crystal	symmetry	functional	result
GeBi2Te4	No. 160	r2SCAN+rVV10	cell volume (hexagonal axes, 21 atoms) 685.1 Å³; volume per atom 32.62 Å³
Cs2SnP2Se6	No. 14	r2SCAN+rVV10	unit cell volume 1447 Å³; number of atoms in the cell 44
KCu2AsBr6	No. 148	r2SCAN+rVV10	cell volume V (hexagonal axes, Z = 3) 887.1 Å³
ErTiC4	Pmmm	PBEsol	volume of the conventional unit cell 55.42 Å³; number of formula units Z 1